tetragonal In4AlP4As [I-4m2] by LDA+SOC (remark: doubtful: it includes the strain energy of another functional's geometry) -> formation energy -0.3 eV per atom